Simulation summary

With DFT-HSE06, we obtain for MgH4O2Br2 (space group C2/m, No. 12) (with the lattice vectors of MgH4O2I2) a computed minimum direct band gap of 5.183 eV.

With r²SCAN+rVV10, we obtain for face-centered cubic Pt(110) on top of cubic AgSbF6(110) a shortest film–substrate distance of 2.23 Å and an interfacial dipole shift of -2.53 eV.

With DFT-r2SCAN, we obtain for HfGe2 (space group P6222) a magnetization M of 0.00 μ_B/atom.

Calculations on TaNbIr6 (space group P-3m1) (2 + 2 superlattice) with DFT-r2SCAN yield an average volume per atom of 14.9 Å³ per atom.

With DFT-r2SCAN, we obtain for the (111) surface plane of lutetia (space group Ia-3, No. 206) (3 O termination above 3 O and 3 O) a Δz of surface O (positive away from the slab center) of -0.06 Å.

Calculations on Sc3Zn2Al2 (space group C2/m, No. 12) with DFT-r2SCAN yield a modulus of the aluminum nuclear quadrupole coupling e²Qq/h of 3.48 MHz and a highest NQR transition frequency for Al of 1.00 MHz.

Calculations on Y on Cu's site in Y3Cu3Sb4 (space group I-43d) (in the growth that favours it most) with r²SCAN with HSE06 band edges (remark: further charges may be stable) yield a formation energy with the Fermi level at midgap of 5.74 eV.

Calculations on LaAuGa2Al4 (space group P4/mmm) with TM yield a DOS near EF (about ±0.2 eV) of 0.247 states/eV per atom.

Calculations on Ac2Fe2Ge2C (space group C2/m, No. 12) with DFT-r2SCAN yield a g(EF) of 0.12 per eV per atom.

With DFT-HSE06, we obtain for KNa2BiBr6 (space group R3, No. 146) (+1.6% equibiaxial strain in (0001), other strain components zero) a wavenumber of the lowest-lying optical phonon at the Brillouin zone centre (negative if imaginary) of 41.95 cm-1.

Calculations on the (100) surface plane of La2Ni2Sn (space group P4/mbm, No. 127) (film 7.5 angstroms in thickness) with PET-OMat-S (machine-learned potential) yield a surface energy of 0.93 J/m2.

With r²SCAN+rVV10, we obtain for Ba2BePuS5 (space group Cmc21, No. 36) a mh* (∥ b) of 1.1 mₑ, a mh* (∥ a) of 6.1 mₑ and a c-axis hole mass mh,c of 6.4 mₑ.

Calculations on Cd3SSe2 (space group P3m1, No. 156) (uniaxial [0001] strain of +1.2%) with Stillinger-Weber (force field) yield an average volume per atom of 26.9 Å³ per atom.

Calculations on MgZn2Te3 (space group Cc, No. 9) with DFT-r2SCAN yield a computed band-gap energy of 2.15 eV.

Calculations on Ca5Co2Sc2O12 (space group C2, No. 5) with r²SCAN+U yield a me* (DOS) of 6.3 mₑ, a Nc at room temperature of 4e+20 per cm³, an E(next same-spin CB) − E(lowest CB) of 0.10 eV, a mh of 6.4 mₑ, a DOS effective mass m*_DOS (holes) of 7.4 mₑ and a hole effective density of states (Nv) at room temperature of 5e+20 per cm³.

With DFT-r2SCAN, we obtain for HfMn6Al6 (space group Imm2) an average QTAIM atomic volume of Hf of 16.0 Å^3, an average QTAIM atomic volume of Mn of 16.2 Å^3 and an average QTAIM atomic volume of Al of 13.2 Å^3.